| Formula | Space group | Method | Energy of the cheapest swap of two unlike atoms [eV] |
|---|---|---|---|
| CuGe2As3 | No. 9 | r2SCAN | 0.79 |